Formula; Symmetry; System; Theory; Quadrupole splitting (Au) [mm/s]
AuZr4S8; F-43m; 197Au Mössbauer spectrum; r²SCAN; 0.00
AuHfInPd; No. 216; 197Au Mössbauer spectroscopy; r²SCAN; 0.00